Simulation summary

| formula | symmetry | theory | formation energy [eV per atom] |
|---|---|---|---|
| rhombohedral CuNiIrBa | R3m, #160 | HSE | -0.06 |